DFT results

crystal; space group; theory; remark; result
ScV2Pd4Sb4; I-42m; r2SCAN meta-GGA; -; unit cell volume (22 atoms) 472.6 Å³
cubic CdZn3Li4P4; P-43m; DFT (PBE); -; "unit cell volume 199.9 Å³; number of formula units Z 1"
tetragonal Zn2TaSi; P4/mmm; vdW-DF2; doubtful: it relaxed to a cell whose proportions differ from the given one's by over 8%; "unit cell volume 65.45 Å³; number of atoms in the cell 4; volume per atom 16.36 Å³"
RhCuAl; Fmmm; MACE-MPA-0 (machine-learned potential); -; "unit cell volume 335.6 Å³; number of atoms in the cell 24; volume per atom 13.98 Å³"
monoclinic Ir2Y5LaO14; C2/m; r2SCAN meta-GGA; -; "unit cell volume 572.9 Å³; number of formula units Z 2"
rhombohedral SnY2Se; R-3m; DFT-LDA; -; "unit cell volume (hexagonal axes) 301.6 Å³; number of atoms in the cell 12"
rhombohedral AlGa3N3P; R3m; MACE-MPA-0+D3(BJ) (machine-learned potential); -; "unit cell volume (hexagonal axes, 24 atoms) 314.2 Å³; volume per atom 13.09 Å³"
trigonal CSi3; P3; GFN1-xTB (tight binding); -; "unit cell volume (12 atoms) 191.2 Å³; volume per atom 15.93 Å³"
MgFeCrO4; Imma; r2SCAN+U; -; "unit cell volume (Z = 4) 296.8 Å³; volume per atom 10.60 Å³"
oP10-FeB4; -; DFT (PBEsol); -; "unit cell volume 70.25 Å³; number of formula units Z 2; volume per atom 7.025 Å³"
trigonal ZnCd3Au4; P-3m1; r2SCAN meta-GGA; -; unit cell volume (8 atoms) 154.8 Å³
Cs2TlGaTe4; I-42m; r2SCAN meta-GGA; -; unit cell volume (16 atoms) 637.4 Å³
tetragonal Sn2VTa; I4mm; r2SCAN meta-GGA; -; unit cell volume (Z = 2) 166.1 Å³
trigonal Sc2BN3; P-3m1; DFT-LDA; -; unit cell volume (6 atoms) 53.90 Å³
Cu3CdMn4O12; Im-3; DFT (PBE); -; "unit cell volume 380.4 Å³; number of formula units Z 2"
monoclinic Ga5InP3As3; Pm; GFN1-xTB (tight binding); -; "unit cell volume 281.3 Å³; number of formula units Z 1"
GeSb2S4; R3m; optB88-vdW; -; unit cell volume (hexagonal axes, 21 atoms) 509.5 Å³
rhombohedral GaZn4MgOs2; R-3m; DFT (PBE); -; "unit cell volume (hexagonal axes) 350.9 Å³; number of atoms in the cell 24; volume per atom 14.62 Å³"
rhombohedral SiGe; R-3m; DFT-LDA; -; unit cell volume (hexagonal axes, 12 atoms) 251.4 Å³
orthorhombic Nb2Ti; Fmmm; r2SCAN+rVV10; -; "unit cell volume 211.0 Å³; number of formula units Z 4"
trigonal Zr2SSe3; P3m1; GFN1-xTB (tight binding); doubtful: it relaxed to a cell whose proportions differ from the given one's by over 8%; "unit cell volume 138.7 Å³; number of atoms in the cell 6; volume per atom 23.12 Å³"
LiInTeSe; I212121; r2SCAN+rVV10; -; "unit cell volume 465.3 Å³; number of atoms in the cell 16; volume per atom 29.08 Å³"
Li2SeO4; P21/c; SevenNet-0 (machine-learned potential); -; "unit cell volume (Z = 4) 383.8 Å³; volume per atom 13.71 Å³"
hexagonal Al2Cu2Bi2S3Cl8; P6_3/m; r2SCAN+rVV10; -; unit cell volume (34 atoms) 842.2 Å³